DFT results

According to DFT (r2SCAN), tetragonal Al6As5Sb (P-4m2, no. 115) has a unit-cell parameter a of 4.075 Å, a cell parameter along the c axis of 17.27 Å, a calculated density of 3.811 g/cm^3 and a mean nearest-neighbour (NN) spacing of 2.484 Å.